crystal  symmetry  theory  result
TaSiC2  P-4m2, tetragonal  vdW-DF-cx  unit-cell volume 98.61 Å³; number of atoms in the cell 8; volume per atom 12.33 Å³
Pt2AgGe  C2/m  PBEsol  unit-cell volume (16 atoms) 248.7 Å³
Zr3Nb4N8  Cm, monoclinic  r2SCAN  unit-cell volume 353.4 Å³; number of atoms in the cell 30; volume per atom 11.78 Å³
zirconium dodecaboride (ZrB12)  Fm-3m, cubic  TM  unit-cell volume 397.7 Å³; number of atoms in the cell 52
boron nitride (BN)  P-6m2, hexagonal  LDA  unit-cell volume (4 atoms) 34.53 Å³; volume per atom 8.631 Å³
GeSiC  Imm2, orthorhombic  optB88-vdW  unit-cell volume 175.9 Å³; number of atoms in the cell 12
SrCa2NSb  P4/mmm  HSE06  unit-cell volume (5 atoms) 122.6 Å³
Nb8V  I4/mmm  r2SCAN  unit-cell volume 314.9 Å³; number of formula units Z 2
Ti2O2N  C2/c, monoclinic  r2SCAN  unit-cell volume 213.4 Å³; number of atoms in the cell 20
Ta3MoN2  P3m1  r2SCAN  unit-cell volume 78.53 Å³; number of formula units Z 1; volume per atom 13.09 Å³
HfGeTe4  C2/m, monoclinic  r2SCAN+rVV10  unit-cell volume (24 atoms) 791.3 Å³; volume per atom 32.97 Å³
Cs2PbCl4  I4/mmm, tetragonal  HSEsol  unit-cell volume 538.0 Å³; number of formula units Z 2